Calculated properties

Within PBEsol, epsilon-Cu3Sn in Pmmn (+1.6% biaxial strain in the (001) plane) (remark: without LO-TO splitting) is found to have a highest zone-center phonon of 212 cm⁻¹. Within MEAM (force field), Fe1 Ni5 in Cmmm (remark: without LO-TO splitting) is found to have a highest zone-center phonon of 309 cm⁻¹. Within r²SCAN+rVV10, HgZnSe2 in Pmn21 (remark: without LO-TO splitting) is found to have a highest zone-center phonon of 217 cm⁻¹. Within PET-OMAD-S (machine-learned potential), Cu1 Lu1 Se2 in C2/m (remark: without LO-TO splitting) is found to have a highest zone-center phonon of 204 cm⁻¹.